Compound, Space group, Functional, Result
YPdCu4, F-43m, r²SCAN, volume of the unit cell 345.1 Å³; number of formula units Z 4; volume per atom 14.38 Å³
NbWMoS6, Cm, PBE+D3(BJ), volume of the unit cell 314.8 Å³; number of atoms in the cell 18; volume per atom 17.49 Å³